[r2SCAN] CrPd12Cu6 (space group R-3): Cr-3d N(E_F) per eV per Cr atom = 2.19, Pd-4d N(E_F) per eV per Pd atom = 1.16, Cu-3d N(E_F) per eV per Cu atom = 0.31
[r2SCAN] ZrCu2Zn3 (space group P6/mmm): Zr-4d N(E_F) per eV per Zr atom = 0.82, Cu-3d N(E_F) per eV per Cu atom = 0.080, Zn-3d N(E_F) per eV per Zn atom = 0.007
[r2SCAN] LaScAgIn (space group F-43m): La-5d N(E_F) per eV per La atom = 1.13, La-4f N(E_F) per eV per La atom = 0.070, Sc-3d N(E_F) per eV per Sc atom = 1.50, Ag-4d N(E_F) per eV per Ag atom = 0.089, In-5s N(E_F) per eV per In atom = 0.015, In-5p N(E_F) per eV per In atom = 0.14
[r2SCAN] Th3Ni5 (space group P-62m): Th-6d N(E_F) per eV per Th atom = 0.59, Th-5f N(E_F) per eV per Th atom = 0.19, Ni-3d N(E_F) per eV per Ni atom = 0.28
[r2SCAN] V3WIr4 (space group Cmmm): V-3d N(E_F) per eV per V atom = 1.16, W-5d N(E_F) per eV per W atom = 0.51, Ir-5d N(E_F) per eV per Ir atom = 0.35
[r2SCAN] Cr2MnSi6 (space group C222): Cr-3d N(E_F) per eV per Cr atom = 0.61, Mn-3d N(E_F) per eV per Mn atom = 0.67, Si-3p N(E_F) per eV per Si atom = 0.063
[r2SCAN] Pd6SiAs2 (space group P-62m): Pd-4d N(E_F) per eV per Pd atom = 0.33, Si-3p N(E_F) per eV per Si atom = 0.21, As-4s N(E_F) per eV per As atom = 0.15, As-4p N(E_F) per eV per As atom = 0.60
[r2SCAN+rVV10] CuAsO3 (space group Pmma): Cu-3d N(E_F) per eV per Cu atom = 0.17, As-4s N(E_F) per eV per As atom = 0.013, As-4p N(E_F) per eV per As atom = 0.013, O-2p N(E_F) per eV per O atom = 0.024
[r2SCAN] BaNiRh2 (space group R3m): Ba-5d N(E_F) per eV per Ba atom = 0.13, Ni-3d N(E_F) per eV per Ni atom = 1.70, Rh-4d N(E_F) per eV per Rh atom = 0.81
[r2SCAN] NiCu5Al2 (space group P4/mmm): Ni-3d N(E_F) per eV per Ni atom = 0.54, Cu-3d N(E_F) per eV per Cu atom = 0.10, Al-3p N(E_F) per eV per Al atom = 0.39
[r2SCAN] Sr3Ga2Sn2 (space group Immm): Sr-4d N(E_F) per eV per Sr atom = 0.33, Ga-4s N(E_F) per eV per Ga atom = 0.045, Ga-4p N(E_F) per eV per Ga atom = 0.20, Sn-5s N(E_F) per eV per Sn atom = 0.003, Sn-5p N(E_F) per eV per Sn atom = 0.15
[r2SCAN+rVV10] FrCoS2 (space group Immm): Co-3d N(E_F) per eV per Co atom = 0.70, S-3p N(E_F) per eV per S atom = 0.16